DFT results

Within GGA-PBEsol, BeSiSb2 (Aem2) is found to have a unit cell volume of 777.7 Å³ and a number of formula units Z of 8. Na₂PS₄Tl (I4̄2m) was studied in r²SCAN+rVV10, where its unit-cell volume equals 389.4 Å³ and its number of atoms in the cell equals 16.